Simulation summary

## alpha-strontium pyrovanadate (P1̄), boron interstitial defect (Bᵢ)
DFT-r2SCAN results
B–host binding energy for a single guest atom: 0.20 eV
relaxation volume of one B interstitial: 14.3 Å³
net cell magnetic moment change ΔM for one added B atom: 3 Bohr magnetons